Simulation summary

compound & space group & functional & root mean square displacement (RMSD) of oxygen atoms along a single axis at 0 K [pm] & root mean square displacement (RMSD) of oxygen atoms along a single axis at room temperature [pm] & root mean square displacement (RMSD) of molybdenum atoms along a single axis at 0 K [pm] & root mean square displacement (RMSD) of molybdenum atoms along a single axis at room temperature [pm] \\
\hline
orthorhombic molybdenum(VI) oxide & Pna2₁, orthorhombic & DFT-r2SCAN & 6.1 & 10.4 & 3.3 & 7.2 \\